Computed values

| Formula | Symmetry | Functional | Result |
|---|---|---|---|
| rock salt lanthanum monotelluride | Fm-3m | PET-OMat-S (machine-learned potential) | unit cell volume 272.5 Å³; number of formula units Z 4 |
| Sc4BiPTe2 | P2/m | DFT-r2SCAN | volume of the conventional unit cell 193.7 Å³; number of atoms in the cell 8 |
| WMnMoAl | F-43m | DFT-PBEsol | cell volume 224.6 Å³; number of atoms in the cell 16 |
| Fe4CoNi | Pm | PET-OMat-S (machine-learned potential) | volume of the conventional unit cell (Z = 1) 68.66 Å³; volume per atom 11.44 Å³ |
| MgNi | P4/mmm | DFT (LDA) | unit cell volume (2 atoms) 26.03 Å³ |
| EuCa2Zn2 | Cmmm | DFT-HSE06 | volume of the conventional unit cell (Z = 2) 322.2 Å³ |
| PtAgCu2 | Fm-3m | MACE-MPA-0 (machine-learned potential) | unit cell volume (Z = 4) 230.3 Å³ |
| RbGeBr2I | P4/mmm | PBE+SOC | conventional cell volume (5 atoms) 185.7 Å³ |
| PbLuAgF6 | Imm2 | DFT-HSE06 | volume of the conventional unit cell 275.4 Å³; number of atoms in the cell 18 |
| β-arsenic tritelluride | R-3m | HSE06+D3 | unit cell volume (hexagonal axes) 388.8 Å³; number of atoms in the cell 15; volume per atom 25.92 Å³ |
| SnSi5 | I-4m2 | PET-OMat-S (machine-learned potential) | cell volume V 271.5 Å³; number of formula units Z 2 |
| Zr2Rh2Au | P4/mbm | r2SCAN+SOC | volume of the conventional unit cell 178.8 Å³; number of atoms in the cell 10 |
| WMo5C6 | P-6m2 | DFT-PBEsol | cell volume 122.2 Å³; number of atoms in the cell 12 |
| Sr3PbZr4Se12 | Pm | DFT-PBEsol | unit cell volume 499.0 Å³; number of atoms in the cell 20 |
| CaPt5Bi6 | R32 | DFT-r2SCAN | volume of the unit cell (hexagonal axes) 886.2 Å³; number of formula units Z 3 |
| Ru | Fm-3m | DFT-r2SCAN | cell volume V 54.47 Å³; number of atoms in the cell 4 |